Computed values

monoclinic Cu₇AuIn₄ [P2/m] by r2SCAN => mean first-shell distance at the Cu site 2.868 Å
CuAu-ordered AlGaAs2 [P-4m2] by PET-OMAD-S (machine-learned potential) => bulk modulus B0 65 GPa
antiperovskite Sm₃SnC by PBEsol (remark: 4f moments left out) => net magnetization 0.00 μB/atom
triclinic NaCaP₃O₉ [P1̄] by r2SCAN => density ρ 2.86 g/cc, signed distance to the hull of all other phases (positive above) -1 meV atom⁻¹, E_coh 5.39 eV atom⁻¹ [observed: density = 2.865 g/cm³ (triclinic, crystalline polyphosphate fibre)]